Calculated properties

| Compound | Symmetry | Method | Remark | Result |
|---|---|---|---|---|
| perovskite cadmium hafnate | - | DFT-HSE06 | - | volume of the unit cell 249.2 Å³; number of formula units Z 4 |
| CGe4Si3Sn2 | #156 | DFT-PBE | - | volume of the unit cell 224.5 Å³; number of atoms in the cell 10 |
| ordered Ta0.5Nb0.5W0.5Mo1.5 | #6 | DFT-r2SCAN | - | volume of the unit cell (6 atoms) 98.08 Å³; volume per atom 16.35 Å³ |
| CrFeTi2 | #225 | DFT-r2SCAN | - | volume of the unit cell (16 atoms) 220.3 Å³ |
| CaThF6 | P321 | DFT-HSE06 | - | volume of the unit cell 319.2 Å³; number of atoms in the cell 24 |
| orthorhombic sodium chromate(VI) | #63 | DFT (LDA) | doubtful | volume of the unit cell (28 atoms) 359.1 Å³ |
| Ba2Ge3Mn4Pb | #38 | PET-OMat-S (machine-learned potential) | doubtful: it relaxed to a cell whose proportions differ from the given one's by over 8% | volume of the unit cell 483.9 Å³; number of formula units Z 2 |
| SSeTi | #156 | PBE+D3(BJ) | - | volume of the unit cell 57.87 Å³; number of atoms in the cell 3 |
| tantalum trioxide | #221 | MACE-MPA-0 (machine-learned potential) | - | volume of the unit cell 62.68 Å³; number of formula units Z 1; volume per atom 15.67 Å³ |
| MgSbSr | #139 | PET-OMat-S (machine-learned potential) | - | volume of the unit cell (Z = 4) 359.3 Å³ |
| Pt | Im-3m | optB88-vdW | - | volume of the unit cell 31.91 Å³; number of atoms in the cell 2 |
| AuNbPtZn | #99 | DFT-r2SCAN | - | volume of the unit cell (4 atoms) 63.32 Å³ |
| Al16Pt3Sc4 | #123 | DFT-r2SCAN | - | volume of the unit cell (23 atoms) 397.9 Å³ |
| Co7Na9NiO32Tl3W6 | #8 | r²SCAN+U | - | volume of the unit cell (116 atoms) 1650 Å³ |
| AuPb2Sc | #225 | DFT-PBEsol | - | volume of the unit cell 372.7 Å³; number of formula units Z 4 |
| CaEr6Ir14Si14Sr | #25 | DFT-r2SCAN | - | volume of the unit cell 607.3 Å³; number of formula units Z 1; volume per atom 16.87 Å³ |
| GeO8Si2Sn | #1 | DFT-PBE | - | volume of the unit cell 209.1 Å³; number of formula units Z 1 |
| A7 elemental antimony | - | DFT-PBE | - | volume of the unit cell (hexagonal axes, 6 atoms) 190.6 Å³ |
| Ag4Cl3Br | I-42m | r²SCAN+D3(BJ)-ATM | - | volume of the unit cell 436.1 Å³; number of atoms in the cell 16; volume per atom 27.26 Å³ |
| AlB2N2P | #156 | DFT (LDA) | - | volume of the unit cell (6 atoms) 55.60 Å³ |
| AlHf2NaO6 | #123 | DFT-PBEsol | - | volume of the unit cell 128.6 Å³; number of formula units Z 1 |
| Al4CaNa | #216 | DFT-r2SCAN | - | volume of the unit cell 500.2 Å³; number of atoms in the cell 24; volume per atom 20.84 Å³ |
| boron trisulfide | #40 | optB86b-vdW | - | volume of the unit cell 825.2 Å³; number of atoms in the cell 40 |
| CuNSTi | #166 | DFT-PBEsol | - | volume of the unit cell (hexagonal axes) 299.5 Å³; number of formula units Z 6 |